Formula  Space group  Case  Method  Remark  Calculated energy of the lowest unoccupied state relative to the highest occupied state [eV]
stannite-type Cu2ZnSiTe4  -  Ge(Zn) defect, 1 in every 4 substituted  HSE06  doubtful: the k-mesh, or the interpolation on it, may be too coarse  0.046
Ti3Ni4Ge2Si2  C2/m, no. 12  -  optB88-vdW  -  0.000
SbSe  C2/m, no. 12  Va(Sb)^{0} defect, 36-atom supercell  HSE06+D3(BJ)  -  0.000